- CdGa2HfO6 (P-3m1): PBEsol (remark: doubtful) hole effective mass mh* harmonically averaged over directions 1.610 m0
- NiScSi2 (Immm, orthorhombic): r²SCAN density of states at the Fermi energy 0.36 per eV per atom
- PtTa2Se7 (C2/m, monoclinic): r2SCAN+rVV10 cell volume per atom 22.4 Å³/atom
- Er3LaS6 (P2_1/m, monoclinic): r²SCAN B/G 2.07, longitudinal speed of sound 4.68 km/s, shear sound velocity 2.54 km/s, average sound velocity 2.83 km/s, Debye characteristic temperature 294 K, minimum lattice contribution to the thermal conductivity 0.66 W/m·K
- Sn2Ba3P4 (P2_1/c, monoclinic), (10-1) slab, outermost layer Sn, subsurface P: r2SCAN+rVV10 outward relaxation of surface Sn atoms relative to the slab center -0.72 angstrom
- ordered Cd0.25Hg0.5Zn0.25Te (P-4m2, tetragonal), +2% biaxial strain parallel to (110): LDA lowest q = 0 optical phonon frequency ν_opt (minus sign if imaginary) 24.22 cm⁻¹
- Sr2H4SeS3 (Cm, monoclinic), -1% uniaxial deformation along [001]: rVV10 calculated direct band gap 3.074 eV
- PtU2C2 (I4/mmm, tetragonal): r²SCAN small-sphere absorption in water over the 400–700 nm range 11 μm²/μm³, small-sphere absorption in water over the 700–1350 nm range 6.8 μm²/μm³
- RuBiTe (P2_1/c, monoclinic), temp. 600 K: r²SCAN cutoff frequency for 50% of the phonon heat transport 47 cm⁻¹, cutoff frequency for 90% of the phonon heat transport 92 cm⁻¹
- C10H14MnN4O8 (P-1, triclinic): r2SCAN + SOC spin magnetisation 0.17 T
- ZnAgTe2 (I-42d, tetragonal), (110) slab, 8.8 Å thick film: r²SCAN mean nearest-neighbour (NN) spacing 2.615 angstrom, distance between the top and bottom atomic planes of the slab 7.209 angstrom, minimum nearest-neighbour distance 2.564 angstrom
- AsSeBr (P21/m): r2SCAN+rVV10 intralayer electron effective mass 0.36 m0, electron DOS mass mde 0.82 m0, conduction-band effective DOS at 300 K 1.9e+19 per cm³, energy separation between the two lowest conduction bands 0.57 eV, mh* 1.2 m0, intralayer hole effective mass 1.0 m0